tetragonal Sr3Fe2TiO9 (#123) by r2SCAN => magnon bandwidth 252 meV